Compound, Symmetry, System, Theory, Remark, Result
ordered Sn0.875Ge0.125O2, Immm, electrons as charge carriers, r²SCAN + spin-orbit coupling, -, "Seebeck coefficient (1e+18 cm⁻³ doping, 600 K) -391 uV/K; Seebeck coefficient (1e+19 cm⁻³ doping, 600 K) -202 uV/K; Seebeck coefficient (1e+20 cm⁻³ doping, 600 K) -65 uV/K"
ilmenite-type CuO3V, R-3, electrons as charge carriers, r²SCAN + spin-orbit coupling, "The undoped crystal's own electrons and holes change the coefficient by 10 μV/K or more up to 10¹⁹ per cm³ at 600 K and up to 10²⁰ at 900 K, and the second set's often at heavier doping and lower temperature too. Those values hang on the gap, and on giving electrons and holes the same relaxation time. r2SCAN usually makes a gap too narrow. HSE06 gives these bands a gap of 1.43 eV", "Seebeck coefficient (1e+18 cm⁻³ doping, 600 K) -251 uV/K; Seebeck coefficient (1e+19 cm⁻³ doping, 600 K) -548 uV/K; Seebeck coefficient (1e+20 cm⁻³ doping, 600 K) -436 uV/K; Seebeck coefficient (1e+21 cm⁻³ doping, 600 K) -242 uV/K"